Calculated properties

When Pt5InAs (P4/mmm) is calculated with r2SCAN meta-GGA, the incompressibility is 210 GPa.

We ran DFT (PBEsol) on Sc4S3O5 (Cm) and found that its incompressibility is 42 GPa.

When the Y-Ti-Ni compound YTiNi2 (#123) is calculated with r2SCAN meta-GGA, the incompressibility is 120 GPa.

We ran r2SCAN meta-GGA on Ir8Si (iridium silicide) (#139) and found that its incompressibility is 346 GPa.